First-principles data

Within SevenNet-0 (machine-learned potential), Ta3HfC4 (space group Pm-3m, #221) is found to have a volume of the conventional unit cell (8 atoms) of 92.03 Å³.
Within r2SCAN, AgLi3Cl4 (space group Cm, #8) is found to have a cell volume V of 395.5 Å³, a number of atoms in the cell of 16 and a volume per atom of 24.72 Å³.
Ga4GeSb2Se (space group I-42m, #121) was studied in r2SCAN+rVV10, where its volume of the conventional unit cell (Z = 2) equals 415.7 Å³.
Pa2C2BrCl (space group P4mm, #99) was studied in r2SCAN, where its conventional cell volume equals 119.5 Å³, its number of atoms in the cell equals 6 and its volume per atom equals 19.92 Å³.
Sn2Pd9SrP3 (space group P63/mmc, #194) was studied in r2SCAN, where its cell volume V (30 atoms) equals 552.3 Å³.
Al2GeSe (space group I-42d) was studied in r2SCAN+rVV10, where its conventional cell volume (Z = 4) equals 376.0 Å³ and its volume per atom equals 23.50 Å³.
RuHgTlCl6 (space group C2, #5) was studied in r2SCAN+rVV10, where its unit cell volume equals 956.2 Å³, its number of formula units Z equals 4 and its volume per atom equals 26.56 Å³.
AgIn4 (space group I4/mmm) was studied in PBEsol, where its unit cell volume equals 232.2 Å³ and its number of atoms in the cell equals 10.
Within r2SCAN+rVV10, half-Heusler BiMgLi is found to have a cell volume V of 306.1 Å³ and a number of formula units Z of 4.
BiHfSrNaO6 (space group F-43m, #216) was studied in PET-OMAD-S+D3(BJ) (machine-learned potential), where its conventional cell volume (40 atoms) equals 544.6 Å³.
Within r2SCAN, MoNaO2 (space group R-3m, #166) is found to have a conventional cell volume (hexagonal axes) of 126.0 Å³, a number of atoms in the cell of 12 and a volume per atom of 10.50 Å³.
Tl3O4 (space group Fd-3m) was studied in PBEsol, where its conventional cell volume (Z = 8) equals 898.2 Å³.
ZnCa2SrBa (space group P4/mmm, #123) was studied in rMS-RPBEl, where its conventional cell volume equals 237.6 Å³ and its number of atoms in the cell equals 5.
Within r2SCAN, Ge2SiN4 (space group R3m) is found to have a volume of the conventional unit cell (hexagonal axes) of 392.1 Å³ and a number of formula units Z of 6.
CaBe2Ge2-type Co2UP2 was studied in PBEsol, where its unit cell volume (10 atoms) equals 133.4 Å³.
TaYO4 (space group P21, #4) was studied in PBEsol, where its volume of the conventional unit cell (12 atoms) equals 140.7 Å³ and its volume per atom equals 11.73 Å³.